First-principles data

Task: estimate the DFT-r2SCAN result for trigonal Sc3Cu8Ag (space group P3m1, trigonal).
Answer: second-order elastic constant C11 190 GPa, second-order elastic constant C12 96.5 GPa, second-order elastic constant C13 84.4 GPa, second-order elastic constant C33 200 GPa, second-order elastic constant C44 42.6 GPa and second-order elastic constant C14 -1.9 GPa

Q: What does DFT-HSE06 give for tetragonal Tl6SI4 (space group P4/mnc, tetragonal) (structure relaxed with r2SCAN+rVV10)?
A: The calculated bandgap energy is 2.0 eV.
Experiment gives it a band gap of 2.04 eV (direct).

Q: What does r2SCAN+rVV10 with HSE06 band edges give for the point defect Mn_Al in wurtzite AlSb (space group P6_3mc, hexagonal) (remark: further charges may be stable)?
A: The trap level E_t − E_v (−1/0) is 0.09 eV and the trap depth E_c − E_t (−1/0) is 1.55 eV.

Task: estimate the DFT-r2SCAN result for KAsF6 (space group R-3) (+1.5% uniaxial strain along [0001]).
Answer: average transverse strain -0.357 %

Task: estimate the DFT-r2SCAN result for orthorhombic AsPO5 (space group P2_12_12_1, orthorhombic) (T = 600 K).
Answer: size of cubic forces relative to harmonic forces in per cent for classical thermal motion 17, percent 4-phonon contribution to τ⁻¹ of heat-carrying phonons 16 and percentage contribution of tunneling to thermal conductivity 13

Task: estimate the DFT-r2SCAN result for orthorhombic Cu2IrO6 (space group Pnnm, orthorhombic).
Answer: real permittivity ε′ at 633 nm -4.9 and imaginary permittivity ε″ at 633 nm 20

Q: What does r2SCAN + SOC give for p-type carriers in monoclinic La2O2(CO3) (space group C2/c, monoclinic)?
A: The Seebeck coefficient (1e+18 cm⁻³ doping, 600 K) is 728 μV K⁻¹, the Seebeck coefficient (1e+19 cm⁻³ doping, 600 K) is 530 μV K⁻¹, the Seebeck coefficient (1e+20 cm⁻³ doping, 600 K) is 332 μV K⁻¹ and the Seebeck coefficient (1e+21 cm⁻³ doping, 600 K) is 137 μV K⁻¹.

Task: estimate the r2SCAN+rVV10 result for tetragonal SrCo2Ge2 (space group I4/mmm, tetragonal).
Answer: ρ_calc 6.74 g cm⁻³, energy above the convex hull of competing phases -9 meV/atom, cohesive energy per atom 4.37 eV/atom and Fermi-level density of states 0.36 per eV per atom

Q: What does r2SCAN+rVV10 give for Ba4SnTe5 (space group I4/mmm)?
A: The Pugh's ratio B/G is 1.83, the compressional wave velocity is 3.33 km s⁻¹, the shear sound velocity is 1.87 km s⁻¹, the average sound velocity is 2.09 km s⁻¹, the Debye temperature θ_D is 180 K and the glass limit of κ_lat is 0.33 W/(m·K).

Q: What does DFT-r2SCAN give for tetragonal Ta2MoPd (space group P4/mmm, tetragonal)?
A: The mean net atomic charge of Ta from Bader analysis is 0.87 e, the mean net atomic charge of Mo from Bader analysis is -0.54 e and the mean net atomic charge of Pd from Bader analysis is -1.20 e.

Task: estimate the r2SCAN with HSE06 band edges result for the point defect N_i in triclinic Hf2ON2 (space group P1, triclinic) (remark: further charges may be stable).
Answer: trap level E_t − E_v (−1/0) 1.61 eV and trap depth E_c − E_t (−1/0) 1.55 eV

Q: What does DFT-r2SCAN give for Ba3LaRu2O9 (space group P63/mmc)?
A: The energy separation to the next valence band of the same spin is 0.00 eV.

Q: What does DFT-r2SCAN give for Rh2FeSn (space group Fm-3m)?
A: The unsigned on-site spin magnetic moment (Rh, w/ SOC) is 0.31 μB and the unsigned on-site spin magnetic moment (Fe, w/ SOC) is 3.36 μB.

Q: What does DFT-r2SCAN give for the point defect Va_C⁰ in hexagonal V2RhC (space group P6_3/mmc, hexagonal) (C-rich limit)?
A: The formation energy without structural relaxation is 2.33 eV.

Q: What does r2SCAN and r2SCAN+rVV10 give for orthorhombic MgInBr3 (space group Pnma, orthorhombic)?
A: The high-frequency dielectric constant is 4.53, the ionic dielectric constant is 14.5, the optical refractive index is 2.13, the double refraction is 0.058, the sub-bandgap reflectance is 0.130 and the electronic polarizability is 18.2 Å³ per formula unit.

Q: What does PET-OMat-S (machine-learned potential) give for triclinic Cu4Hg2Si2S4Te3Se (space group P1, triclinic)?
A: The heat of formation is -0.2 eV/atom.

Task: estimate the DFT-r2SCAN result for orthorhombic Sn(PO4)F (space group Pnma, orthorhombic).
Answer: wavenumber ν̃ of the most intense IR line 1067 1/cm, integrated IR intensity (strongest peak) 1486 km/mol, summed IR intensity ΣI_IR 4857 km/mol and highest polar LO phonon frequency 1203 1/cm

Task: estimate the r2SCAN shifted to the HSE06 gap result for hexagonal Eu7H12Cl2 (space group P-6, hexagonal).
Answer: calculated optical absorption onset relative to E_g 0.00 eV, lowest photon energy with direct absorption coefficient α_dir ≥ 10 μm⁻¹ 2.48 eV, α_dir(589 nm) 0.00 per μm and ideal solar cell efficiency for a 0.5 μm thick absorber with direct absorption only 15.7 %

Task: estimate the r2SCAN+rVV10 result for cubic Nb (100)/rhombohedral Ba3Nb2O8 (01-12).
Answer: d_min (film–substrate) 1.96 Å and interface dipole 1.44 eV

Task: estimate the DFT-r2SCAN result for triclinic Cu8ZnAl2 (space group P-1, triclinic).
Answer: shortest Cu–Al distance 2.54 Å, distance between nearest copper atoms 2.54 Å and shortest Cu–Zn distance 2.56 Å

Q: What does r2SCAN+rVV10 with HSE06 band edges give for interstitial As in K3BAs2 (space group C2/c) (in the growth that favours it most) (remark: further charges may be stable)?
A: The midgap formation energy is 1.32 eV.

Task: estimate the r2SCAN+rVV10 result for MgBi2 (space group I4/mmm).
Answer: calculated bandgap energy 0.0 eV

Q: What does r2SCAN+rVV10 give for a chemically disordered alloy of Cu2ZnGeTe3.75S0.25 (space group I-4, tetragonal)?
A: The average copper–tellurium nearest-neighbour (NN) separation is 2.55 Å, the average copper–sulfur nearest-neighbour (NN) separation is 2.29 Å, the average zinc–tellurium nearest-neighbour (NN) separation is 2.62 Å, the average zinc–sulfur nearest-neighbour (NN) separation is 2.36 Å, the average germanium–tellurium nearest-neighbour (NN) separation is 2.63 Å and the average germanium–sulfur nearest-neighbour (NN) separation is 2.34 Å.

Q: What does PET-OMat-S (machine-learned potential) give for Sc7V2Te2 (space group Imm2) (remark: without LO-TO splitting)?
A: The highest phonon wavenumber at q = 0 (without LO–TO splitting) is 250 1/cm.